compound	space group	case	theory	a-axis lattice thermal conductivity [W/(m·K)]	κph ∥ b [W/(m·K)]	lattice thermal conductivity along the c axis [W/(m·K)]
Ga2V2O7	C2/c	T/K = 300	r2SCAN+U	3.3	3.1	3.3
BiRuO4	Pc	T/K = 600	DFT (r2SCAN)	1.1	1.4	2.0